Computed values

Formula; Space group; Theory; Remark; Total magnetic moment [μB/formula unit]
FePt₃Ni₄; Immm, No. 71; HSE; -; 8.15
Nb₈Fe; Fmmm, No. 69; r²SCAN; -; 0.00
CsGdCdSe₃; Cmcm, No. 63; PBE0; in its own antiferromagnetic order; 0.00
Sc₂MnRh₃; Cmmm, No. 65; optB88-vdW; -; 4.42
6H hexagonal perovskite Ba₃Fe₂WO₉; -; r²SCAN; -; 0.00
Mn₃Ni; I4/mmm, No. 139; AM05; doubtful: the cell isn't fully relaxed; 1.01
Pa₃Co₃Sb₄; I4̄3d, No. 220; r²SCAN; -; 0.00
CaMnN₂; P2₁/c, No. 14; GGA-PBEsol; the magnetic order is undecided; 0.00
Ti₃PtP₂; P4̄m2, No. 115; r2SCAN+rVV10; -; 0.00
LiY₃MgAs₄; R3m, No. 160; r2SCAN+rVV10; -; 0.00
MgRuCuGa; F4̄3m, No. 216; r²SCAN; -; 0.00
Mn2IrB2; Cmmm; r²SCAN; other calculations of this phase find no net moment; 6.55
Ti₂ReO₆; P4₂/mnm, No. 136; r²SCAN; -; 0.00
Lu2Po2Se; R-3m; r2SCAN+rVV10; -; 0.00
Hf₆MnP₂; P6̄2m, No. 189; r²SCAN; other calculations of this phase find no net moment; 1.93
HfNb₂Te₉; P2₁/m, No. 11; r2SCAN+rVV10; -; 0.00
NaPdZn; I4/mmm, No. 139; r²SCAN; -; 0.00
Li₂MnO₂F; Cc, No. 9; HSEsol; another spin order may be lower; 4.00
(As₄S₄)₂(SCl₂); P1, No. 1; r2SCAN+rVV10; -; 0.00
MgMn₂Hg₂Te₅; Cm, No. 8; GGA-PBEsol; another spin order may be lower; 10.0
Cs₂Ca₅ClF₁₁; Cmmm, No. 65; r²SCAN; -; 0.00
HoErHfB6; P6mm; r2SCAN+rVV10; 4f moments left out; 0.00
rock-salt gadolinium(II) oxide; -; r²SCAN; -; 0.00
Zn₆Be₂₁GeTe₂₈; R3, No. 146; r²SCAN; -; 0.00
cerium monosilicide (CeSi); Pnma, No. 62; r²SCAN; the magnetic order is undecided; 1.5
Sr3Ir; Cmcm; vdW-DF-cx; -; 0.00
manganese(II) selenite (MnSeO₃); Pnma, No. 62; r2SCAN+U; -; 0.00
NaCuMgSnS₄; I4̄, No. 82; HSE06+D3; -; 0.00
HfZrN; P3m1, No. 156; GGA-PBEsol; -; 0.00
Rh₂WO₆; Pnma, No. 62; r2SCANh; -; 0.00
ReFeNi; P3m1, No. 156; WC; not the ground state; 1.96
copper(II) niobate (CuNb₂O₆); C2/m, No. 12; r2SCAN+U; -; 0.00